Task: estimate the DFT-r2SCAN result for K2BaSrI6 [R3].
Answer: cell volume (hexagonal axes) 1519 Å³ and number of formula units Z 3

Task: estimate the DFT-r2SCAN result for Pb4SeS2 [No. 12].
Answer: cell volume (28 atoms) 791.0 Å³ and volume per atom 28.25 Å³

Q: What does DFT-r2SCAN give for intermetallic CaAu4Bi [No. 216]?
A: The cell volume is 510.5 Å³ and the number of formula units Z is 4.

Task: estimate the vdW-DF result for Y2Ru4Ge2AsP [No. 38].
Answer: cell volume 364.8 Å³ and number of formula units Z 2

Q: What does DFT-PBE give for hcp cadmium metal [No. 194]?
A: The cell volume is 45.72 Å³ and the number of atoms in the cell is 2.

Q: What does DFT-HSE06 give for Ba3Sr3Bi2N2 (barium strontium bismuth nitride) [No. 194]?
A: The cell volume is 624.8 Å³, the number of formula units Z is 2 and the volume per atom is 31.24 Å³.

Q: What does DFT-PBEsol give for EuAu5 [P6/mmm]?
A: The cell volume (6 atoms) is 121.7 Å³.

Q: What does DFT-r2SCAN give for LiZnNbO4 [P4122]?
A: The cell volume is 308.3 Å³ and the number of atoms in the cell is 28.

Task: estimate the EAM (force field) result for intermetallic Zr2TaAu [No. 40].
Answer: cell volume 341.8 Å³ and number of atoms in the cell 16

Task: estimate the PET-OMat-S (machine-learned potential) result for Ga3AlN4 (gallium aluminum nitride) [No. 156].
Answer: cell volume 91.76 Å³ and number of formula units Z 1

Task: estimate the PET-OMAD-S (machine-learned potential) result for MoP [I41md].
Answer: cell volume 113.2 Å³ and number of formula units Z 4

Task: estimate the DFT-r2SCAN result for Sr3Ru2O7 [I4/mmm].
Answer: cell volume 315.1 Å³ and number of atoms in the cell 24

Q: What does DFT-r2SCAN give for LiMgPdAl [R-3m]?
A: The cell volume (hexagonal axes, Z = 6) is 366.0 Å³ and the volume per atom is 15.25 Å³.

Q: What does DFT-r2SCAN give for intermetallic Ba2Ca3Ga2 [No. 12]?
A: The cell volume (14 atoms) is 521.8 Å³ and the volume per atom is 37.27 Å³.

Task: estimate the DFT-PBE result for A15 Cr3Ga [Pm-3n].
Answer: cell volume (8 atoms) 96.80 Å³

Q: What does DFT-r2SCAN give for half-Heusler LiAuSb?
A: The cell volume is 253.6 Å³ and the number of formula units Z is 4.

Task: estimate the DFT-r2SCAN result for Pb4PtIr3O13 [R3m].
Answer: cell volume (hexagonal axes) 815.2 Å³, number of formula units Z 3 and volume per atom 12.94 Å³

Q: What does MEAM (force field) give for L12 Fe3Pt?
A: The cell volume (4 atoms) is 50.44 Å³ and the volume per atom is 12.61 Å³.

Task: estimate the DFT-r2SCAN result for Be3P2 [I-42d].
Answer: cell volume 264.0 Å³ and number of atoms in the cell 20

Task: estimate the MACE-MPA-0 (machine-learned potential) result for C15 ZrZn2 [No. 227].
Answer: cell volume (24 atoms) 400.7 Å³

Q: What does r2SCAN+rVV10 give for ZnAlAsTe [No. 160]?
A: The cell volume (hexagonal axes, Z = 3) is 302.8 Å³ and the volume per atom is 25.23 Å³.

Task: estimate the MACE-MPA-0 (machine-learned potential) result for intermetallic Zr3RhCu2Al3 [No. 189].
Answer: cell volume 154.6 Å³, number of atoms in the cell 9 and volume per atom 17.17 Å³

Task: estimate the r2SCAN+rVV10 result for CSb3 [No. 12].
Answer: cell volume 1648 Å³ and number of formula units Z 16

Q: What does HSE06+D3 give for CdI2 (cadmium(II) iodide) [No. 164]?
A: The cell volume (15 atoms) is 558.4 Å³.